Simulation summary

With HSEsol, we obtain for Cs₂HfO₄ [C2/c] a cell volume (Z = 4) of 539.6 Å³ and a volume per atom of 19.27 Å³.
Calculations on GeSSe [P3m1] with rev-vdW-DF2 yield a unit cell volume of 64.11 Å³, a number of formula units Z of 1 and a volume per atom of 21.37 Å³.
With PET-MAD-S 1.6 (machine-learned potential), we obtain for half-Heusler NiSbZn a unit cell volume (Z = 4) of 203.8 Å³.
With MACE-MPA-0 (machine-learned potential), we obtain for Hf₂CoPtSi₄ (hafnium cobalt platinum silicide) [Pm] (remark: doubtful: it relaxed to a cell whose proportions differ from the given one's by over 8%) a unit cell volume of 124.6 Å³ and a number of atoms in the cell of 8.
With MACE-MPA-0 (machine-learned potential), we obtain for the Cu-Au-In-Sn compound CuAu₃In₅Sn₃ [Cm] a unit cell volume of 590.3 Å³ and a number of formula units Z of 2.
With GGA-PBEsol, we obtain for La₂Nb₂O₇ (lanthanum niobium oxide) [C2/m] a unit cell volume (Z = 2) of 377.1 Å³.
With r²SCAN, we obtain for rocksalt BrNa [Fm3̄m] a cell volume V of 208.7 Å³, a number of atoms in the cell of 8 and a volume per atom of 26.09 Å³.
Calculations on CaPd2PAs [I4mm] with r2SCAN-L yield a unit cell volume of 180.4 Å³, a number of atoms in the cell of 10 and a volume per atom of 18.04 Å³.
With r²SCAN, we obtain for Ca₂IrCuC (calcium iridium copper carbide) [P4/mmm] a cell volume V of 98.09 Å³, a number of atoms in the cell of 5 and a volume per atom of 19.62 Å³.
Calculations on CoGe (cobalt germanide) [F4̄3m] with SevenNet-0 (machine-learned potential) yield a unit cell volume (8 atoms) of 150.0 Å³.
Calculations on GeSe₆Sn₄ [C2/m] with GGA-PBEsol yield a volume of the conventional unit cell of 568.9 Å³ and a number of formula units Z of 2.
Calculations on YCo3Ga2 [Cmmm] with r²SCAN yield a unit cell volume (Z = 2) of 179.8 Å³ and a volume per atom of 14.98 Å³.
With DFT-LDA, we obtain for Sb2Se2Te [R-3m] a unit cell volume (hexagonal axes) of 409.5 Å³ and a number of atoms in the cell of 15.
With revPBE, we obtain for Co3PtGeSi3 [Pm] a unit-cell volume (8 atoms) of 106.0 Å³.
Calculations on Cl₃Li₄NbSe₂ [R3m] with vdW-DF-cx yield a unit cell volume (hexagonal axes) of 507.9 Å³ and a number of atoms in the cell of 30.
Calculations on rutile NbO₂ with vdW-DF3-opt1 yield a volume of the conventional unit cell of 70.54 Å³, a number of formula units Z of 2 and a volume per atom of 11.76 Å³.
With DFT-LDA, we obtain for AsB₂N [P6̄m2] a unit cell volume (Z = 1) of 50.99 Å³ and a volume per atom of 12.75 Å³.
Calculations on AsLiS₂Tm₂ [P6₃/mmc] with HSE yield a unit cell volume of 254.5 Å³ and a number of formula units Z of 2.
Calculations on the Ta-Nb-Mo-W compound TaNb₂Mo₂W₆ [Cm] with r²SCAN yield a volume of the conventional unit cell (22 atoms) of 359.2 Å³.
With r²SCAN, we obtain for BCuHg₂S₂Se₂ [Pmn2₁] a cell volume V of 335.3 Å³ and a number of formula units Z of 2.
Calculations on HfZr2PtSe8 [C2/m] with PET-OMat-S+D3(BJ) (machine-learned potential) yield a unit cell volume (48 atoms) of 1124 Å³.
Calculations on GaIn3N4 [Pmn21] with BEEF-vdW yield a volume of the unit cell of 241.3 Å³ and a number of formula units Z of 2.
With GGA-PBEsol, we obtain for As₃Ga₂In₂N [P3m1] a cell volume of 179.1 Å³ and a number of atoms in the cell of 8.
Calculations on Hg₄MgS₃Te₂ [R3m] with r2SCAN+rVV10 yield a unit-cell volume (hexagonal axes, 30 atoms) of 863.1 Å³.